First-principles data

AgRuF8 (P2/m, #10) | DFT (PBE) | magnetic moment: 5.0 μB per formula unit
C15 YPt2 | r2SCAN meta-GGA | magnetic moment: 0.00 μB/formula unit
CuAlTeSe (Cc, #9) | r2SCAN meta-GGA | net magnetic moment per f.u.: 0.00 μ_B
Li3Ca2USe6 (C2/m, #12) | r2SCAN meta-GGA | net magnetic moment: 0.00 μB per formula unit